Laboratory data

compound, source, Sommerfeld coefficient [mJ/(mol K²)]
UPt3 (magnetically ordered state), measured, 448
"Pt (Fm-3m, fcc)", measured, 6.5
MgB2, measured, 2.4
UPd2Al3 (magnetically ordered state), measured, 150